crystal, space group, method, result
Mg3Pd2Au4Zn3, "Imm2, no. 44", HSE06, conventional cell volume 386.2 Å³; number of formula units Z 2
In5AsSb4, "R3m, no. 160", PET-OMAD-S (machine-learned potential), conventional cell volume (hexagonal axes) 999.3 Å³; number of atoms in the cell 30